Computed values

1. CoSn (space group No. 166): DFT (r2SCAN) mass density 7.29 g cm⁻³, energy relative to competing phases 185 meV per atom, energy of cohesion 3.81 eV per atom, DOS at EF 0.53 per eV per atom
2. orthorhombic SiSe2: r2SCAN+rVV10 and r2SCAN strongest infrared line wavenumber 377 cm⁻¹, integrated intensity of the strongest infrared absorption band 746 km/mol, total intensity of the IR-active modes 903 km/mol, highest polar longitudinal optical phonon frequency 475 cm⁻¹
3. Ba2GeO4 (space group Pna21): DFT (r2SCAN) bulk modulus B 66 GPa
4. Sr2OI2 (space group No. 72), T = 300 K: r2SCAN+rVV10 κL ∥ a (within one 100 nm grain) 0.51 W m⁻¹ K⁻¹, b-axis κph within one 100 nm crystallite 0.62 W m⁻¹ K⁻¹, lattice thermal conductivity along the c axis within a single 100 nm grain 1.5 W m⁻¹ K⁻¹
5. Ca2RhSb2 (space group No. 12): r2SCAN+rVV10 principal EFG component Vzz at the Rh site 5.68 ×10²¹ V/m², EFG asymmetry parameter η at the Rh site 0.31
6. vacancy-ordered double perovskite Rb2PdBr6 (space group Fm-3m), (110) surface, ending in 2 Br over Rb2PdBr2: r2SCAN+rVV10 computed band gap at the surface 0.45 eV
7. WGe2 (space group I4/mmm), +0.5% uniaxial strain along [110]: DFT-PBEsol lowest zone-centre optic mode frequency (negative when imaginary) 166.4 cm⁻¹
8. Sr4SnTe5 (space group No. 139): r2SCAN+rVV10 bulk modulus B 38 GPa
9. FeB-type TiSi (space group Pnma): DFT-PBEsol mass density 4.35 g cm⁻³, energy relative to competing phases -36 meV per atom, DOS at EF 0.26 per eV per atom [observed: density 4.21 g/cm³ (X-ray)]
10. KNaPrTaO5 (space group P4/nmm): DFT (r2SCAN) principal EFG component Vzz at the K site 1.77 ×10²¹ V/m², EFG asymmetry parameter η at the K site 0.00, absolute value of the nuclear quadrupole coupling constant of potassium 2.59 MHz, highest zero-field quadrupole resonance frequency of the K nuclei 1.29 MHz, principal EFG component Vzz at the Na site 0.64 ×10²¹ V/m², EFG asymmetry parameter η at the Na site 0.00
11. HfZrNiCu (space group No. 38): DFT (r2SCAN) ωp 3.21 eV, rms Fermi velocity ⟨v_F²⟩^(1/2) 3.07 ×10⁵ m/s, ρ·λ 15.7 ×10⁻¹⁶ Ω m², lowest Drude plasma frequency 2.92 eV, maximum plasma frequency 3.69 eV, ρλ product along the best axis 13.1 ×10⁻¹⁶ Ω m²
12. Ru5Si3 (space group Pbam): DFT (r2SCAN) bulk modulus B 268 GPa
13. I41/amd LuPO4(100) on P42/mnm MgF2(110): r2SCAN+rVV10 interface separation energy 0.66 J/m^2, minimum distance across the interface d_min 2.18 Å, interface dipole Δ -0.97 eV
14. Mg4Ni5Sb4 (space group No. 160): DFT (r2SCAN) bulk modulus B 100 GPa
15. Li5InTe3 (space group No. 62), tellurium vacancy defect: r2SCAN+rVV10, against HSE06's band edges donor ionization energy 1.02 eV, deepest defect level measured from the nearest band edge 0.97 eV
16. Rh(001) on Hf-ended SrHfO3(101) (orthorhombic perovskite structure): r2SCAN+rVV10 with HSE06 band edges n-type barrier height 3.06 eV
17. CaMgSe2 (space group No. 123), -1% (100) biaxial strain: hybrid DFT (HSE06) computed minimum direct band gap 2.257 eV
18. antiferroelectric PbZrO3, sodium interstitial defect: the study of a defect (r2SCAN, against HSE06's band edges) defect formation energy for a midgap Fermi level, minimized over the allowed atomic chemical potentials 1.56 eV, interstitial E_f at EF = Eg/2 (elemental chemical potential) 0.00 eV
19. (Sc0.75Lu0.25)2O3 (space group No. 206), random-alloy phase: DFT (r2SCAN) E_mix 11.7 meV per atom, symmetric Margules parameter W 0.156 eV per shared site, mass density 5.44 g cm⁻³, volume in excess of the Vegard's law prediction 0.1 %
20. Sc3NiRh2Ga3 (space group P-62m): DFT (r2SCAN) absolute value of the nuclear quadrupole coupling constant of gallium 9.55 MHz, highest zero-field quadrupole resonance frequency of the Ga nuclei 4.87 MHz
21. ZnRhPuO6 (space group No. 163): hybrid DFT (HSE06) computed E_gap 1.68 eV
22. SrEuMnO4 (space group No. 107): r2SCAN+U DOS(EF) 0.76 per eV per atom
23. monoclinic Dy2O3 (space group C2/m), neutral Dy vacancy, site 4i at 0.14 0 0.49, Dy-rich: DFT (r2SCAN) energy of formation 13.28 eV
24. Nb4BTe5 (space group C2/m): DFT (r2SCAN) ρ × λ (worst axis) 167 ×10⁻¹⁶ Ω m²